Simulation summary

## tetragonal Sr2Pt4InAs3 [P-4m2]
DFT (r2SCAN) results
d_NN(Pt–As): 2.47 Å
d_NN(Pt–In): 2.66 Å
d_NN(Sr–Pt): 3.35 Å

## F-43m CdS(110) on Fm-3m Rb2O(111)
r²SCAN+rVV10 results
interfacial work of separation: 0.32 J m⁻²
closest atomic contact across the interface: 3.32 Å
interface dipole: 2.63 eV

## monoclinic InTiF4 [C2/c]
r²SCAN+U results
VB effective density of states at 300 K: 1.8e+20 cm⁻³
spacing between the uppermost valence band and the next one of like spin: 0.42 eV
energy spacing ΔE between the α- and β-spin valence-band tops: 0.78 eV

## orthorhombic Y2PtAgAl4 [Amm2]
DFT (r2SCAN) results
4d orbital population per Y atom (occupied states): 2.2
DOS-weighted average of E − E_F over occupied Y 4d states: -2.40 eV
5d orbital population per Pt atom (occupied states): 9.0
DOS-weighted average of E − E_F over occupied Pt 5d states: -4.07 eV
4d orbital population per Ag atom (occupied states): 9.6
DOS-weighted average of E − E_F over occupied Ag 4d states: -6.07 eV

## monoclinic Ti8InBi2 [C2/m]
DFT (r2SCAN) results
distance between nearest titanium atoms: 2.78 Å
d_NN(Ti–In): 2.84 Å
d_NN(Ti–Bi): 2.85 Å

## trigonal Pt2AuTe3 [P-3m1]
DFT (r2SCAN) results
11 component of the elastic stiffness tensor in Voigt notation: 115 GPa
12 component of the elastic stiffness tensor in Voigt notation: 50.2 GPa
13 component of the elastic stiffness tensor in Voigt notation: 50.4 GPa
33 component of the elastic stiffness tensor in Voigt notation: 81.3 GPa
44 component of the elastic stiffness tensor in Voigt notation: 14.4 GPa
14 component of the elastic stiffness tensor in Voigt notation: 7.2 GPa

## orthorhombic Cs2CuNbSe4 [Fddd]
r²SCAN+rVV10 results
E_form: -1.16 eV per atom

## Mg3B7O13S [I-4c2]
DFT (r2SCAN) results
m_h* (ab plane): 14 m_0
hole effective mass along [001]: 4.1 m_0

## Lu2Sn2O7 [Fd-3m]
hybrid DFT (HSE06) results
E_form: -2.61 eV per atom

## trigonal KTlReCl6 [P-31c]
r²SCAN+rVV10 shifted to the HSE06 gap results
refractive index extrapolated to infinite wavelength: 1.88
high-frequency dielectric constant: 3.55
refractive index at 589 nm: 1.96
long-wavelength refractive-index anisotropy: 0.017
birefringence value (Δn) at λ = 589 nm: 0.009
constringence: 14

## hexagonal UCo6Ge6 [P6/mmm]
DFT (r2SCAN) results
intensity reflection coefficient at 450 nm: 47 %
intensity reflection coefficient at 550 nm: 47 %
intensity reflection coefficient at 633 nm: 47 %
intensity reflection coefficient at 650 nm: 47 %

## orthorhombic Mo2SnP [Pmn2_1]
r²SCAN+SOC results
density of electronic states g(E) within roughly 0.2 eV on either side of the Fermi level: 0.656 states/eV per atom